DFT results

Calculations on DyZn (space group Pm-3m) with DFT (r2SCAN) yield a 11 component of the elastic stiffness tensor in Voigt notation of 95.0 GPa, a 12 component of the elastic stiffness tensor in Voigt notation of 50.7 GPa and a 44 component of the elastic stiffness tensor in Voigt notation of 45.6 GPa.